A Tm-on-Ag substitution in disilver trioxide (Fdd2, orthorhombic) was studied in HSE (remark: further charges may be stable; 4f levels left out), where its (2+/0) level relative to the valence band maximum equals 0.94 eV and its (2+/0) level's depth below the conduction band minimum equals 0.81 eV.
A Sn-on-In substitution in ZrInCuSe3 (Cmcm, orthorhombic) was studied in r²SCAN with HSE06 band edges, where its (1+/0) level relative to the valence band maximum equals 0.79 eV and its (1+/0) level's depth below the conduction band minimum equals 0.00 eV.